At the PBEsol level, TaReS2Te2 (Imm2) shows a cell volume of 533.3 Å³ and a number of atoms in the cell of 24. At the r2SCAN level, cubic perovskite caesium magnesium fluoride shows a cell volume V of 73.76 Å³ and a number of formula units Z of 1. At the PBE level, CsCuSe₃Zr (Cmcm, orthorhombic) shows a volume of the conventional unit cell of 660.7 Å³ and a number of atoms in the cell of 24. At the PBEsol level, C₄Nb₄Zr (I4/m, tetragonal) shows a unit-cell volume (Z = 2) of 225.4 Å³. According to PBEsol, N₅Th₄Ti (Immm, orthorhombic) has a unit cell volume (20 atoms) of 312.2 Å³ and a volume per atom of 15.61 Å³. At the LDA level, Ag₂GeMgO₄ (I4̄, tetragonal) shows a volume of the conventional unit cell (Z = 2) of 211.2 Å³ and a volume per atom of 13.20 Å³. At the TPSS level, columbium carbide (P6̄m2, hexagonal) shows a volume of the conventional unit cell of 23.63 Å³, a number of atoms in the cell of 2 and a volume per atom of 11.81 Å³. At the r2SCAN level, IrLaSi (P4/nmm, tetragonal) shows a unit cell volume (6 atoms) of 132.3 Å³. At the r2SCAN level, Zr2Rh5Ga (Pbam) shows a unit cell volume (Z = 2) of 244.0 Å³. According to PBE, Hg₄Te₅Zn (I4̄m2, tetragonal) has a unit cell volume of 706.5 Å³ and a number of formula units Z of 2. At the PBEsol level, GeZr₂ (I4/mcm, tetragonal) shows a unit-cell volume of 233.2 Å³ and a number of formula units Z of 4. At the PET-OMat-S (machine-learned potential) level, BaCo2N2 (I4/mcm) shows a volume of the conventional unit cell (Z = 4) of 335.8 Å³ and a volume per atom of 16.79 Å³. At the Stillinger-Weber (force field) level, SSe₂Zn₃ (I4̄m2, tetragonal) shows a cell volume V of 262.7 Å³ and a number of formula units Z of 2. According to PET-OMat-S (machine-learned potential), quicksilver (P6/mmm, hexagonal) has a volume of the conventional unit cell (3 atoms) of 95.96 Å³ and a volume per atom of 31.99 Å³. According to GFN1-xTB (tight binding), Al₃GaP₃Sb (Cm, monoclinic) has a volume of the unit cell of 358.7 Å³ and a number of formula units Z of 2. At the BLYP level, Hf₃Pb (Pm3̄m, cubic) shows a unit cell volume of 93.49 Å³, a number of formula units Z of 1 and a volume per atom of 23.37 Å³. According to GFN1-xTB (tight binding), ordered Sn₀.₅Ge₀.₅C₃ (P4̄2m, tetragonal) has a volume of the conventional unit cell (8 atoms) of 71.28 Å³. According to HISS, Al₆AuBa₂Cu (R3̄m, rhombohedral) has a volume of the conventional unit cell (hexagonal axes, 30 atoms) of 702.7 Å³ and a volume per atom of 23.42 Å³. At the r2SCAN level, Co8Ni3Cu3 (P4/mmm) shows a conventional cell volume (14 atoms) of 152.2 Å³. At the PBEsol level, AuCd₃ (Pm3̄m, cubic) shows a unit-cell volume of 76.71 Å³, a number of formula units Z of 1 and a volume per atom of 19.18 Å³. According to r2SCAN, Ge₅Mn₃ (P4̄n2, tetragonal) has a cell volume (Z = 4) of 481.6 Å³ and a volume per atom of 15.05 Å³. At the r2SCAN level, IrNb₁₂Sn₃ (Pmmm, orthorhombic) shows a volume of the unit cell (Z = 1) of 291.4 Å³ and a volume per atom of 18.21 Å³. At the r2SCAN level, Mo₁₂PtSi₃ (Pmmm, orthorhombic) shows a unit cell volume (16 atoms) of 237.1 Å³. According to LDA, CHf₂N (C2/m, monoclinic) has a cell volume of 277.8 Å³ and a number of atoms in the cell of 24. At the r2SCAN+rVV10 level, GaAlSe2S (P-3m1) shows a volume of the unit cell (Z = 2) of 221.1 Å³. According to r2SCAN+D3(BJ), Al₃Cl₄O₄V (Fmm2, orthorhombic) has a unit cell volume (48 atoms) of 726.7 Å³. At the r2SCAN+rVV10 level, Na₂O₃Ti (Fddd, orthorhombic) shows a cell volume V (96 atoms) of 1019 Å³. According to HSE06, O₁₄Se₃Zn₄ (I4̄, tetragonal) has a conventional cell volume (42 atoms) of 703.9 Å³. At the MACE-MPA-0 (machine-learned potential) level, CN₃Ti₄ (P2/c, monoclinic) shows a unit cell volume (Z = 2) of 154.2 Å³. At the r2SCAN level, In₄PSb₃ (I4̄2m, tetragonal) shows a unit cell volume of 521.1 Å³, a number of formula units Z of 2 and a volume per atom of 32.57 Å³. According to r2SCAN+rVV10, C₁₈H₁₀CrO₅ (P1̄, triclinic) has a cell volume of 708.6 Å³ and a number of formula units Z of 2. At the PBEsol level, CdZnTe2 (P3m1) shows a volume of the unit cell of 123.8 Å³ and a number of formula units Z of 1.